Ba₃Lu₄O₉ (R3̄) | MACE-MPA-0 (machine-learned potential) | bulk elastic modulus 112 GPa
Ag3AsO4 (R3c) | r²SCAN | bulk elastic modulus 78 GPa
NbOCl₃ (P4̄2₁m) | r2SCAN+rVV10 | bulk elastic modulus 18 GPa
TiPd5 (Cmmm) | r²SCAN | bulk elastic modulus 188 GPa